Calculated properties

According to r2SCAN+rVV10, α-Pt$_{2}$Si (112)/orthorhombic Ca$_{2}$SnO$_{4}$ (101) has a shortest distance across of 1.66 Å and an interface dipole of 2.13 eV. According to DFT (r2SCAN), C6 Fe21 Mo2 in Fm-3m has a bulk modulus of 249 GPa. At the DFT (r2SCAN) level, Co1 Ge1 Nb2 in P2$_{1}$/m shows an elastic constant (C11) of 325 GPa, an elastic constant (C12) of 103 GPa, an elastic constant (C13) of 102 GPa, an elastic constant (C22) of 281 GPa, an elastic constant (C23) of 167 GPa and an elastic constant (C33) of 240 GPa. According to DFT (r2SCAN), Al2 Be1 N4 Si1 in I-42m has an energy above hull of 50 meV/atom, a cohesive energy of 5.82 eV/atom and a density of 3.25 g/cm³. At the DFT (PBEsol) level, Mo1 Re4 Si3 in I4/mcm shows a density of 14.21 g/cm³, an energy above competing phases of 149 meV/atom and a states at Fermi level of 0.73 per eV per atom. At the DFT (r2SCAN) level, Pt1 Se2 Ti6 in P-62m shows a wavelength (dip in reflectance) of 430 nm and a reflectance (dip in reflectance) of 52 %. At the DFT (r2SCAN) level, NbRu3Ga2 in P4/mmm shows a reflectance (450 nm) of 54 %, a reflectance (550 nm) of 53 %, a reflectance (633 nm) of 53 % and a reflectance (650 nm) of 53 %. According to hybrid DFT (HSE06), Ag3 Sb2 Sr1 in C2/m has a calculated band gap of 0.0 eV. At the DFT (r2SCAN) level, Ba1 Cu2 Si1 in Pmmn shows a plasma frequency of 3.22 eV, a rms Fermi velocity of 5.60 ×10⁵ m/s, a resistivity times mean free path of 30.0 ×10⁻¹⁶ Ω m², a lowest plasma frequency of 1.86 eV, a highest plasma frequency of 4.07 eV and a resistivity times mean free path along best axis of 21.1 ×10⁻¹⁶ Ω m². According to DD-r2SCANH, Se$_{S}$ in Ag1 Rb2 S4 Ta1 in P-1 (1 in 16) has a calculated widest gap near the Fermi level of 4.585 eV and a calculated gap between filled and empty levels of 4.585 eV. According to DFT (r2SCAN), Rh1 Zr5 in P4/mmm has a volume of 21 Å³ per atom. According to DFT (r2SCAN), Am1 H3 O3 in P6$_{3}$/m has a calculated band gap of 0.6 eV.